DFT results

alpha′-InAg$_{3}$ (space group Pm-3m) by DFT (PBEsol) -> conventional cell volume (4 atoms) 70.95 Å³
PdNi$_{2}$Ge (space group P4/mmm) by DFT (PBEsol) -> unit-cell volume 48.73 Å³, number of formula units Z 1
SrTeF6 (space group C2/m) by DFT (PBEsol) -> conventional cell volume 353.5 Å³, number of formula units Z 2, volume per atom 22.10 Å³
3R-molybdenum disulphide by MACE-MPA-0+D3(BJ) (machine-learned potential) -> conventional cell volume (hexagonal axes, 9 atoms) 157.6 Å³